First-principles data

Compound	Symmetry	System	Theory	Remark	Result
ZnCo2SbO6	P1	-	r2SCAN+U	-	occupation n_5p per Sb atom 1.0; DOS-weighted average of E − E_VBM over occupied Sb 5p states -5.43 eV; occupation n_2p per O atom 5.1; DOS-weighted average of E − E_VBM over occupied O 2p states -3.45 eV
orthorhombic Cu2GeSe3	Imm2	-	r2SCAN + SOC	The undoped crystal's own electrons and holes change the coefficient by 10 μV/K or more up to 10²¹ per cm³ at 300 K, up to 10²¹ at 600 K and up to 10²¹ at 900 K, and the second set's often at heavier doping and lower temperature too. Those values, of which some even have their sign reversed, hang on the overlap, and on giving electrons and holes the same relaxation time. r2SCAN can close a real gap	Seebeck tensor component S_cc at 300 K without doping 34 uV/K; Seebeck tensor component S_cc at 600 K without doping 47 uV/K; Seebeck tensor component S_cc at 900 K without doping 56 uV/K
strontium metavanadate (SrV2O6)	Pnma	-	DFT (r2SCAN)	-	total magnetic moment per atom 0.0 μ_B/atom
Y4ZrRu2N	C2/c	(100) surface	DFT (r2SCAN)	-	E_surf 1.4 J m-2
cubic perovskite LaCuO3	-	-	r2SCAN+U	-	largest atomic magnetic moment 0.77 μB; saturation magnetic polarisation J_s 0.00 T; ferromagnetic stabilization energy relative to the lowest competing magnetic order -137 meV per magnetic atom
Sr(BrO3)2·H2O	C2/c	n-type carriers	HSE06 + SOC	-	S at carrier concentration 1e+18 cm⁻³ and T = 300 K -628 uV/K; S at carrier concentration 1e+19 cm⁻³ and T = 300 K -430 uV/K; S at carrier concentration 1e+20 cm⁻³ and T = 300 K -237 uV/K; S at carrier concentration 1e+21 cm⁻³ and T = 300 K -72 uV/K
SrAgAu2Al	I-4m2	-	DFT (r2SCAN)	-	DOS at the Fermi level 0.32 per eV per atom
Ca2RhSnGe	C2/m	-	DFT (r2SCAN)	-	real dielectric function ε_1(633 nm) 1.6; imaginary part of the dielectric constant at a wavelength of 633 nm 12
Sr3Sc2O6(001) surface	I4/mmm	terminated by O over Sr, from the bulk band edges	DFT (r2SCAN)	-	VBM depth below vacuum 4.6 eV
MgZnSnO4	Imma	-	r2SCANh	-	heat of formation -2.1 eV/atom
CaZr2Pd3	P4/mmm	-	DFT (r2SCAN)	-	bulk modulus B 94 GPa
KCdI2Br	P21/m	-	r2SCAN+rVV10	-	E above hull 38 meV atom⁻¹; cohesive energy (E_coh) 2.51 eV/atom; density ρ 4.39 g cm⁻³; SOC-corrected formation energy -1.170 eV/atom
BaAg2S2	I41/amd	-	r2SCAN+rVV10	-	second-order elastic constant C11 71.2 GPa; second-order elastic constant C12 11.2 GPa; second-order elastic constant C13 28.2 GPa; second-order elastic constant C33 114 GPa; second-order elastic constant C44 7.9 GPa; second-order elastic constant C66 8.0 GPa
Ir2Ga2Si	P-3m1	-	DFT (r2SCAN)	-	V_zz(Ga) -5.30 ×10²¹ V/m²; gallium electric field gradient (EFG) asymmetry parameter 0.00; unsigned quadrupole coupling constant (QCC) of Ga 21.9 MHz; frequency of the uppermost Ga NQR line 11.0 MHz; V_zz(Si) 5.01 ×10²¹ V/m²; silicon electric field gradient (EFG) asymmetry parameter 0.00
Bi2SSe2(100) surface	Pnma	11.5-Å-thick slab	DFT (r2SCAN)	-	E_surf 0.1 J m-2
Ba6Te3Se2S	C2/m	-	r2SCAN+rVV10	-	second-order elastic constant C46 -5.6 GPa